| compound | system | theory | remark | result |
|---|---|---|---|---|
| ordered Hf0.5Zr0.5O2 | neutral V_O center (on the site with bonds of Hf 2.12, Zr 2.15, Hf 2.24, Zr 2.26 Å), ordered ferroelectric, neutral | RPA+ on HSE06's orbitals | this method missed its lab check | energy of formation taking half the total energy of an isolated O2 molecule as the reference 6.55 eV |
| amorphous hafnium-silicon-oxygen (16.7 at.% Hf, 16.7 at.% Si and 66.7 at.% O) | Hf_Si center, site average, EF = 0 at the VBM, chemical potentials from hcp Hf and elemental Si | r²SCAN | the same calculation in HSE06 failed its lab check; a learned potential made the glass | E_f (q = +1) -0.66 eV; E_f (q = 0) -0.67 eV; E_f (q = -1) 3.71 eV |
| amorphous lanthanum-aluminum-oxygen (20 at.% La, 20 at.% Al and 60 at.% O) | P_Al center, averaged over sites, EF = E_VBM, chemical potentials from black P and fcc Al metal | r²SCAN | the same calculation in HSE06 failed its lab check; a learned potential made the glass | E_f (q = +2) -1.99 eV; E_f (q = +1) 1.78 eV; E_f (q = 0) 3.67 eV; E_f (q = -1) 7.69 eV |
| a-Si3N4 | W_Si center, site-averaged, EF at the VBM, referenced to bcc W and elemental Si | r²SCAN | the same calculation in HSE06 failed its lab check in oxides; a learned potential made the glass | E_f (q = +2) 2.43 eV; E_f (q = +1) 2.82 eV; E_f (q = 0) 4.20 eV; E_f (q = -1) 6.19 eV |
| amorphous aluminum-oxygen (40 at.% Al and 60 at.% O) | Sr_Al center, averaged over sites, Fermi level at the valence band maximum, both Sr and Al referenced to their fcc phases | r²SCAN | the same calculation in HSE06 failed its lab check; a learned potential made the glass | E_f (q = 0) 3.90 eV; E_f (q = -1) 4.25 eV |
| LiTaO3 (lithium metatantalate) | neutral V_O center, rhombohedral, neutral | RPA+ on HSE06's orbitals | this method missed its lab check | energy of formation taking half the total energy of an isolated O2 molecule as the reference 6.95 eV |